Q: What does r²SCAN+SOC give for AgCuTiTe3 in C2/m (remark: The undoped crystal's own electrons and holes change the coefficient by 10 μV/K or more up to 10¹⁹ per cm³ at 300 K, up to 10²⁰ at 600 K and up to 10²⁰ at 900 K, and the second set's often at heavier doping and lower temperature too. Those values hang on the gap, and on giving electrons and holes the same relaxation time. r2SCAN usually makes a gap too narrow. HSE06 gives these bands a gap of 0.46 eV)?
A: The S (undoped, third-best conducting axis, 300 K) is 82 μV/K, the S (undoped, third-best conducting axis, 600 K) is 51 μV/K and the S (undoped, third-best conducting axis, 900 K) is 37 μV/K.

Q: What does HSE06+SOC give for holes in AgAlSnTe4 in I-4?
A: The maximum power factor divided by relaxation time at 300 K is 6.6 ×10¹⁰ W/(m K² s), the maximum power factor divided by relaxation time at 600 K is 21 ×10¹⁰ W/(m K² s) and the maximum power factor divided by relaxation time at 900 K is 34 ×10¹⁰ W/(m K² s).